* pyrite CoS2: r²SCAN total spin moment per formula unit 0.99 μB
* La5Pt2As in I4/mcm: GGA-PBE net magnetic moment 0.00 μB/formula unit
* Gd2Ti2O7 in C2/m, no. 12: r²SCAN total magnetic moment 0.00 μB/formula unit
* Ir3PtSn4 in Pmna, no. 53: r²SCAN magnetic moment 0.00 μB/formula unit
* CsAgZnS2 in Cmme, no. 67: r2SCAN+rVV10 total spin moment 0.00 μB per formula unit
* SrTi(PO4)2 in C2/c, no. 15: r²SCAN net magnetic moment 0.00 μB per formula unit
* K2MnTe2 in Ibam: r²SCAN net moment 0.00 μB/formula unit
* ScCoGe in Pnma, no. 62: r²SCAN net magnetic moment 0.00 μB/formula unit
* PbHfO3 in R3c, no. 161: r2SCAN+rVV10 total magnetic moment 0.00 μB/formula unit
* MnICl in P2_1/c, no. 14: r2SCAN+U+rVV10 magnetic moment 0.00 μB per formula unit
* Ba22PbHgW8O48 in P-1, no. 2: r2SCANh net moment 0.00 μB/formula unit
* In2WO4 in P-3m1, no. 164: r²SCAN total magnetic moment per formula unit 0.00 μB
* spinel CdCr2S4: GGA-PBE net magnetic moment per formula unit 6.00 μB
* Ba3In2 in I4/mmm, no. 139: r²SCAN magnetic moment 0.00 μB per formula unit
* VPt3Se6Te2 in P3m1, no. 156: SCAN+rVV10 (remark: another spin order may be lower) magnetic moment 1.62 μB per formula unit
* RbHg2NpBr8 in P-1: r2SCAN+rVV10 magnetic moment 4.00 μB per formula unit